DFT results

Crystal; Space group; Functional; Remark; Result
SnSi3CGe3; No. 156; SevenNet-0 (machine-learned potential); -; "unit cell volume (8 atoms) 163.1 Å³; volume per atom 20.39 Å³"
monoclinic HfO2; P21/c; PET-OMat-S (machine-learned potential); -; unit cell volume (Z = 4) 140.1 Å³
Hf2Nb4In3C3; No. 15; r2SCAN meta-GGA; -; "conventional cell volume 781.4 Å³; number of atoms in the cell 48; volume per atom 16.28 Å³"
PbZn6Pd7F42; No. 148; DFT (PBEsol); -; cell volume (hexagonal axes, Z = 3) 2139 Å³
calcite-type FeBO3; R-3c; r²SCAN+rVV10; -; cell volume V (hexagonal axes, 30 atoms) 266.1 Å³
MgZn3SSe3; Cm; PET-OMAD-S (machine-learned potential); -; "volume of the conventional unit cell 359.2 Å³; number of formula units Z 2"
MgCuP; No. 189; DFT (PBEsol); -; "unit cell volume 129.3 Å³; number of atoms in the cell 9; volume per atom 14.36 Å³"
Ba6Ga10Al2O23(O2); No. 1; r2SCAN meta-GGA; -; "cell volume V 663.9 Å³; number of atoms in the cell 43; volume per atom 15.44 Å³"
AlP; No. 61; r²SCAN+rVV10; -; "unit cell volume 341.0 Å³; number of atoms in the cell 16; volume per atom 21.31 Å³"
NaAlSe2; Pna21; r2SCAN meta-GGA; -; "unit cell volume 424.3 Å³; number of atoms in the cell 16"
GeSi3; Cmcm; DFT (PBEsol); -; volume of the conventional unit cell (16 atoms) 332.2 Å³
Hf2In3B2; No. 187; r2SCAN meta-GGA; -; "unit cell volume 126.7 Å³; number of formula units Z 1; volume per atom 18.10 Å³"
3R-MoSSe; -; MACE-MPA-0+D3(BJ) (machine-learned potential); -; volume of the unit cell (hexagonal axes, Z = 3) 167.8 Å³
NiCrS2Cl; Pnma; r2SCAN meta-GGA; -; volume of the unit cell (Z = 4) 348.8 Å³
ZrSnS4; No. 12; r²SCAN+D3(BJ); -; "unit cell volume 276.7 Å³; number of atoms in the cell 12; volume per atom 23.06 Å³"
BiO(IO3); No. 29; r²SCAN+rVV10; -; "volume of the unit cell 353.0 Å³; number of atoms in the cell 24; volume per atom 14.71 Å³"
TaNb4N5; P-6m2; DFT-LDA; -; unit cell volume (10 atoms) 104.9 Å³
Zr2GaS4; P2/m; DFT (PBEsol); -; "volume of the conventional unit cell 159.3 Å³; number of formula units Z 1; volume per atom 22.75 Å³"
LaIrAuGa2; P4/nmm; DFT (PBEsol); -; volume of the unit cell (Z = 2) 196.3 Å³
RuTaO4; No. 65; DFT (PBE); -; cell volume (Z = 2) 137.2 Å³
Zn3Ru2; No. 213; SevenNet-l3i5 (machine-learned potential); -; "cell volume V 285.8 Å³; number of atoms in the cell 20; volume per atom 14.29 Å³"
AgB3O5; No. 33; r2SCAN meta-GGA; -; "volume of the unit cell 369.0 Å³; number of atoms in the cell 36; volume per atom 10.25 Å³"
Pd3Te2; No. 113; r2SCAN meta-GGA; -; "unit cell volume 223.7 Å³; number of formula units Z 2"
LiMgAlSi3As6; No. 9; r2SCAN meta-GGA; -; volume of the unit cell (48 atoms) 1069 Å³
NiCO3; No. 167; r2SCAN meta-GGA; not the ground state; unit cell volume (hexagonal axes, Z = 6) 267.5 Å³
WPtNi2Ge2; No. 99; r2SCAN meta-GGA; -; "volume of the unit cell 81.61 Å³; number of formula units Z 1"
CsBa2AsCl2; No. 187; vdW-DF-C09; -; "volume of the conventional unit cell (Z = 1) 214.2 Å³; volume per atom 35.70 Å³"
Hf3Ti3Ir2; R32; DFT (PBEsol); -; "conventional cell volume (hexagonal axes) 406.9 Å³; number of formula units Z 3"
Mg4Te3O; P-43m; r2SCAN meta-GGA; -; "unit-cell volume 210.5 Å³; number of formula units Z 1"
CsLi4AlAs2S; No. 72; r²SCAN+rVV10; -; "volume of the conventional unit cell 1478 Å³; number of formula units Z 8"
Y2PdZnAl4; Amm2; DFT (PBEsol); -; volume of the conventional unit cell (16 atoms) 295.1 Å³
matlockite-type BaFI; -; DFT (PBEsol); -; "cell volume 168.0 Å³; number of formula units Z 2"